Calculated properties

Compound; Space group; System; Theory; Remark; Result
MgPtPdGe; Pmmm; -; PBEsol; without LO-TO splitting; highest zone-center phonon 287 cm-1
Co1 S1 Se1; P2₁3; -; r2SCAN; -; "field gradient Vzz (Co) -1.99 ×10²¹ V/m²; field gradient's asymmetry (Co) 0.00; quadrupole coupling size (Co) 20.2 MHz; highest NQR line (Co) 4.33 MHz; field gradient Vzz (Se) 37.9 ×10²¹ V/m²; field gradient's asymmetry (Se) 0.00"
Fe2 Pt5; C2/c; neutral vacancy on the Fe sublattice (VFe), Fe-rich limit; r2SCAN; -; formation energy 1.79 eV
Rb2NpSi3O9; P63/m; -; r2SCAN; -; electron mass (along c) 11 m_e